First-principles data

At the r2SCAN level, a Cl dopant on a S site in 2H-WS$_{2}$ shows a charge-state transition level (+1/0) referenced to the VBM of 0.89 eV.
At the DD-RSH-CAM level, the Ti interstitial in 4H-SiC shows a charge-state transition level (+4/+3) referenced to the VBM of 0.32 eV, a charge-state transition level (+4/+3) under the CBM of 3.04 eV, a charge-state transition level (+3/+2) referenced to the VBM of 0.87 eV, a charge-state transition level (+3/+2) under the CBM of 2.49 eV, a charge-state transition level (+2/+1) referenced to the VBM of 2.08 eV and a charge-state transition level (+2/+1) under the CBM of 1.28 eV.
According to HSE06, a Zr interstitial in rhombohedral RbZr$_{2}$(PO$_{4}$)$_{3}$ in R-3c, #167 (remark: further charges may be stable) has a charge-state transition level (+1/0) referenced to the VBM of 6.12 eV and a charge-state transition level (+1/0) under the CBM of 0.21 eV.
According to HSE06, an O interstitial in orthorhombic RbTiO(PO$_{4}$) in Pna2$_{1}$, #33 has a charge-state transition level (0/-2) referenced to the VBM of 3.54 eV and a charge-state transition level (0/-2) under the CBM of 1.25 eV.
At the r2SCAN with HSE06 band edges level, a Se interstitial in wurtzite BeSe (remark: further charges may be stable) shows a charge-state transition level (+2/+1) referenced to the VBM of 0.27 eV, a charge-state transition level (+2/+1) under the CBM of 3.85 eV, a charge-state transition level (+1/0) referenced to the VBM of 0.56 eV, a charge-state transition level (+1/0) under the CBM of 3.56 eV, a charge-state transition level (0/-2) referenced to the VBM of 2.96 eV and a charge-state transition level (0/-2) under the CBM of 1.16 eV.
According to PBE0, a Li dopant on a Zn site complexed with a S dopant on an O site in ZnO (remark: Li_Zn–S_O(+3) has rearranged away from the named sites; Li_Zn–S_O(+3) may not be converged) has a charge-state transition level (+3/+1) referenced to the VBM of 0.95 eV.
At the r2SCAN with HSE06 band edges level, a K dopant on a Ba site in cubic Ba$_{2}$InNbO$_{6}$ in Fm-3m, #225 shows a charge-state transition level (0/-1) referenced to the VBM of 0.61 eV and a charge-state transition level (0/-1) under the CBM of 4.51 eV.
At the HSE06 level, Br on S's site in BiIrS in P213 (remark: further charges may be stable) shows a charge-state transition level (+1/0) referenced to the VBM of 1.39 eV and a charge-state transition level (+1/0) under the CBM of 0.01 eV.
According to r2SCAN+rVV10 with HSE06 band edges, Te on Sb's site in SbAs3Se6 in P21/m has a charge-state transition level (+1/-1) referenced to the VBM of 0.42 eV and a charge-state transition level (+1/-1) under the CBM of 0.52 eV.
At the r2SCAN with HSE06 band edges level, a P-site vacancy in triclinic BaSi$_{7}$P$_{10}$ in P1, #1 (site 1a at 0.54 0.17 0.91) shows a charge-state transition level (+1/0) referenced to the VBM of 0.74 eV, a charge-state transition level (+1/0) under the CBM of 0.64 eV, a charge-state transition level (0/-1) referenced to the VBM of 1.14 eV and a charge-state transition level (0/-1) under the CBM of 0.24 eV.
At the r2SCAN+rVV10 with HSE06 band edges level, a N dopant on a Te site in monoclinic Ag$_{2}$HgGeTe$_{2}$S$_{2}$ in C2, #5 shows a charge-state transition level (0/-1) referenced to the VBM of 0.07 eV and a charge-state transition level (0/-1) under the CBM of 0.79 eV.
According to r2SCAN with HSE06 band edges, antisite Ge on the Be sublattice in tetragonal BeGeN$_{2}$ in I-42d, #122 (remark: further charges may be stable) has a charge-state transition level (+2/0) referenced to the VBM of 3.64 eV and a charge-state transition level (+2/0) under the CBM of 0.82 eV.